Simulation summary

According to r2SCAN meta-GGA, CaSr2AsPO8 (#160) has a cell volume V (hexagonal axes, 39 atoms) of 509.0 Å³.
According to SevenNet-l3i5+D3(BJ) (machine-learned potential), PtSnS2Se2 (#6) has a cell volume V (Z = 1) of 127.4 Å³.